Calculated properties

[HSE06] Ag3Al2GaLi3Sc3 (space group Imm2, no. 44): conventional cell volume (Z = 2) = 403.8 Å³
[LDA] perovskite F3KMg (space group Pm-3m, no. 221): cell volume = 59.70 Å³, number of atoms in the cell = 5
[r2SCAN] hexagonal BaSe3Zr: conventional cell volume = 290.1 Å³, number of atoms in the cell = 10, volume per atom = 29.01 Å³
[r²SCAN+D3(BJ)] AlGeS3 (space group P-31m, no. 162): unit cell volume = 200.6 Å³, number of atoms in the cell = 10